Task: estimate the r²SCAN result for ZrRuPtZn (F-43m, #216).
Answer: 4d orbital population per Zr atom (occupied states) 3.1, centre of gravity of the occupied Zr 4d states with respect to the Fermi energy -3.31 eV, 4d orbital population per Ru atom (occupied states) 7.6, centre of gravity of the occupied Ru 4d states with respect to the Fermi energy -2.22 eV, 5d orbital population per Pt atom (occupied states) 8.9 and centre of gravity of the occupied Pt 5d states with respect to the Fermi energy -4.30 eV

Q: What does r²SCAN give for Mg₂PdAl₆ (P-3m1, #164)?
A: The 4d-projected local density of states at the Fermi level per eV per palladium atom is 0.14 and the 3p-projected local density of states at the Fermi level per eV per aluminum atom is 0.27.

Task: estimate the r²SCAN result for LaNbPt₂Sn₂ (Pmn2₁, #31).
Answer: Bader partial charge averaged over La sites 1.53 e, Bader partial charge averaged over Nb sites 1.45 e, Bader partial charge averaged over Pt sites -1.62 e and Bader partial charge averaged over Sn sites 0.13 e

Q: What does r2SCAN+rVV10 give for FrHCl₂ (Immm, #71)?
A: The zz component of the Cl electric-field-gradient tensor in its principal axis system is 13.2 ×10²¹ V/m², the EFG asymmetry (Cl) is 0.03, the magnitude of the Cl quadrupole coupling constant is 26.0 MHz and the position of the highest-frequency peak in the chlorine NQR spectrum is 13.0 MHz.

Q: What does r²SCAN give for the Sn 3d level in Sn₅O₆ (P2₁/c, #14) (reference: white tin, in space group 141)?
A: The EB measured from E_VBM is 485.42 eV, the XPS chemical shift is 0.52 eV, the initial-state shift is -0.94 eV and the final-state contribution to the core-level shift is 1.46 eV.

Task: estimate the r2SCAN+U result for Cu₃MnV₄O₁₄ (P1, #1).
Answer: second-order elastic constant C11 93.5 GPa, second-order elastic constant C12 56.6 GPa, second-order elastic constant C13 62.2 GPa, second-order elastic constant C22 92.5 GPa, second-order elastic constant C23 66.3 GPa and second-order elastic constant C33 149 GPa

Q: What does HSE06 give for AgCdGaTeSe₂ (Cc, #9)?
A: The calculated band gap is 0.61 eV.

Task: estimate the r2SCAN+rVV10 result for C10H11BrO3 (Cc).
Answer: electron effective mass mn* (density of states) 13 m_e, effective DOS Nc (T = 300 K) 1.2e+21 per cm³, splitting between the lowest and second-lowest conduction bands 0.00 eV, mh* 11 m_e, effective hole mass for density of states calculations 13 m_e and hole effective density of states (Nv) at 300 K 1.2e+21 per cm³

Q: What does r2SCAN+U+rVV10 give for Cr2VI6 (Pnnm)?
A: The mass per unit volume is 5.18 g/cc.

Task: estimate the HSE06 result for Pt₂NiSn (I4/mmm, #139).
Answer: calculated band gap 0.00 eV

Task: estimate the r2SCAN+rVV10 result for the (001) surface of BaSc2O2 (I4/mmm).
Answer: surface energy per unit area 0.76 J/m2

Task: estimate the r²SCAN result for LuGa (Cmcm, #63).
Answer: enthalpy of formation -0.69 eV atom⁻¹

Task: estimate the r²SCAN result for Eu₂AuGe₃ (Fmmm, #69).
Answer: Bader partial charge averaged over Eu sites 1.37 e, Bader partial charge averaged over Au sites -1.04 e and Bader partial charge averaged over Ge sites -0.57 e

Task: estimate the r2SCAN+rVV10 result for InRuF₆ (C2/m, #12).
Answer: second-order elastic constant C11 157 GPa, second-order elastic constant C12 3.9 GPa, second-order elastic constant C13 107 GPa, second-order elastic constant C22 53.7 GPa, second-order elastic constant C23 12.8 GPa and second-order elastic constant C33 158 GPa

Q: What does r²SCAN give for Y₂Pd₃Ga₄Al (P-4m2, #115)?
A: The enthalpy of formation is -0.80 eV atom⁻¹.

Task: estimate the r2SCAN shifted to the HSE06 gap result for CsRhF₆ (R-3, #148).
Answer: n⊥c (λ = 589 nm) 2.19 and real part of the refractive index for E ∥ c at 589 nm 2.01

Task: estimate the r²SCAN result for NiPt₆Ga₂ (C2/m, #12).
Answer: bare plasma frequency ωpl 3.36 eV, rms electron group velocity at EF 3.31 ×10⁵ m/s, ρ0λ product 16.5 ×10⁻¹⁶ Ω m², lowest free-carrier plasma energy 2.24 eV, maximum plasma frequency 4.06 eV and ρλ product along the best axis 12.0 ×10⁻¹⁶ Ω m²

Q: What does r²SCAN give for HoAl₂ (Fd-3m, #227)?
A: The bare Drude plasma energy is 3.82 eV, the energy of the lowest-lying plasmon is 14.88 eV, the opaque-surface solar absorptance α_sol is 40 %, the daylight transmittance of a 10 nm film is 13 % and the mean interband ε″ (800–2500 nm) is 32.

Task: estimate the r²SCAN result for Pd₄Zn₂InSn (P4/mmm, #123).
Answer: second-order elastic constant C11 207 GPa, second-order elastic constant C12 91.5 GPa, second-order elastic constant C13 138 GPa, second-order elastic constant C33 161 GPa, second-order elastic constant C44 54.4 GPa and second-order elastic constant C66 9.3 GPa

Task: estimate the r²SCAN result for anatase hafnium oxide.
Answer: energy offset between the first and second valence bands 0.00 eV

Task: estimate the LDA (VWN) result for MnS (manganese sulfide) (I-4m2, #119).
Answer: me* 2.36 m_e

Task: estimate the r2SCAN+U result for Ga4Cr2O9 (P-3c1) (at 600 K).
Answer: ω at 50% κph accumulation 87 cm^-1 and ω at 90% κph accumulation 185 cm^-1

Task: estimate the r²SCAN result for Pd₅Pt₅Au₂ (P-1, #2).
Answer: magnetic moment per atom 0.22 μB/atom

Task: estimate the LDA result for PdPt₂Si₂ (P4/mbm, #127) (remark: doubtful: it includes the strain energy of another functional's geometry).
Answer: enthalpy of formation -0.52 eV atom⁻¹

Task: estimate the r²SCAN result for Mg₂PtSi (P6₃/mmc, #194).
Answer: zz component of the Mg electric-field-gradient tensor in its principal axis system -0.02 ×10²¹ V/m², zz component of the Si electric-field-gradient tensor in its principal axis system 6.28 ×10²¹ V/m² and EFG asymmetry (Si) 0.00

Q: What does the study of a defect (r2SCAN, along one configuration coordinate) give for As_O in LiNb₃O₈ (lithium triniobate) (P2₁/c, #14)?
A: The full width at half maximum of the defect emission at 300 K is 0.53 eV and the Huang–Rhys parameter S of the defect center is 8.1.

Task: estimate the r²SCAN result for PtRhTe₂ (Amm2, #38).
Answer: R at λ = 450 nm 51 %, R at λ = 550 nm 53 %, R at λ = 633 nm 54 % and R at λ = 650 nm 54 %

Task: estimate the LAK result for NbMo₃S₄Se₄ (P-6m2, #187) (remark: doubtful: it includes the strain energy of another functional's geometry).
Answer: enthalpy of formation -0.81 eV atom⁻¹

Q: What does LC-ωPBE give for pseudo-hollandite TlCr₅Se₈ (structure relaxed at the r²SCAN level)?
A: The calculated band gap is 4.88 eV.

Q: What does r2SCAN+rVV10 give for a (001) slab of Sc₅AsTe₅ (C2/m, #12) (outermost layer a half-occupied layer of Te, subsurface Te and Sc)?
A: The surface energy per unit area is 0.69 J/m2.

Task: estimate the r²SCAN result for V₄GaPN₂ (P-6m2, #187).
Answer: zz component of the Ga electric-field-gradient tensor in its principal axis system -13.9 ×10²¹ V/m², EFG asymmetry (Ga) 0.04, magnitude of the Ga quadrupole coupling constant 57.6 MHz, position of the highest-frequency peak in the gallium NQR spectrum 28.8 MHz, zz component of the P electric-field-gradient tensor in its principal axis system -3.98 ×10²¹ V/m² and EFG asymmetry (P) 0.06

Q: What does PBEsol give for Ba4SeS2Te (Pmmm) (+1% uniaxial strain along [001])?
A: The static k value is 18.8.